DFT results

Compound  Space group  Method  Result  lab value
MoLaSbO6  No. 113  r2SCAN+D4  density 5.37 g cm⁻³; ΔE vs. competing phases 58 meV/atom  -
HfTa2O7 (hafnium tantalum oxide)  No. 46  PBE  density 8.61 g cm⁻³; ΔE vs. competing phases 36 meV/atom; cohesive energy E_c 7.44 eV per atom  -
GdBi2  C2/m  r2SCAN  density 10.51 g cm⁻³; ΔE vs. competing phases 84 meV/atom; cohesive energy E_c 3.50 eV per atom; Fermi-level density of states 0.41 per eV per atom  -
Sc-Zr compound ScZr  No. 51  r2SCAN  density 4.75 g cm⁻³; cohesive energy E_c 4.85 eV per atom; Fermi-level density of states 1.374 per eV per atom  -
NiCN2  Pnnm  r2SCAN+rVV10  density 4.36 g cm⁻³; cohesive energy E_c 5.47 eV per atom  -
Tm2CuO4 (thulium copper oxide)  No. 64  r2SCAN  density 9.19 g cm⁻³; ΔE vs. competing phases 26 meV/atom  -
VNa6O5Br  No. 216  r2SCAN  density 2.66 g cm⁻³; ΔE vs. competing phases 5 meV/atom; cohesive energy E_c 4.09 eV per atom  -
LiLaGe (lithium lanthanum germanide)  No. 189  r2SCAN  density 5.05 g cm⁻³; ΔE vs. competing phases -61 meV/atom; cohesive energy E_c 3.91 eV per atom; Fermi-level density of states 0.02 per eV per atom  -
Cs2HfTe3 (cesium hafnium telluride)  No. 63  r2SCAN  density 5.02 g cm⁻³; cohesive energy E_c 3.67 eV per atom  -
SrLuCuSe3 (strontium lutetium copper selenide)  No. 63  r2SCAN+rVV10  density 6.68 g cm⁻³; ΔE vs. competing phases -36 meV/atom; cohesive energy E_c 4.89 eV per atom  -
NiV4B4H  No. 44  r2SCAN  density 6.01 g cm⁻³; ΔE vs. competing phases 47 meV/atom; cohesive energy E_c 5.73 eV per atom; Fermi-level density of states 0.38 per eV per atom  -
Ba2NiH5 (barium nickel hydride)  No. 31  r2SCAN  density 4.58 g cm⁻³; ΔE vs. competing phases 0 meV/atom; cohesive energy E_c 3.08 eV per atom  -
Al2GaSb2As  No. 119  PBEsol  density 4.558 g cm⁻³; ⟨d_NN⟩ 2.570 Å; lattice parameter along the a axis 4.245 Å; unit cell dimension c 17.88 Å; average of the 4 shortest interatomic distances from the Sb site 2.635 Å  -
Sr2BiScO6 (strontium bismuth scandium oxide)  No. 14  PBE  density 6.14 g cm⁻³; ΔE vs. competing phases -46 meV/atom; cohesive energy E_c 5.28 eV per atom  -
LaSr2SbO6  No. 14  r2SCAN  density 5.85 g cm⁻³; ΔE vs. competing phases -5 meV/atom; cohesive energy E_c 5.56 eV per atom  LaSr2SbO6 (cubic, Fm-3m): density = 5.91 g/cm³
K3PtH5  P4/mbm  r2SCAN  density 3.41 g cm⁻³; ΔE vs. competing phases 4 meV/atom; cohesive energy E_c 2.65 eV per atom  -